Calculated properties

| Compound | Space group | Functional | Result |
|---|---|---|---|
| LiCs₃Ge₄ | Pnma | DFT (r2SCAN) | unit cell volume 1134 Å³; number of formula units Z 4 |
| CaB₄O₆F₂ | P1̄ | DFT (r2SCAN) | unit cell volume 305.5 Å³; number of atoms in the cell 26; volume per atom 11.75 Å³ |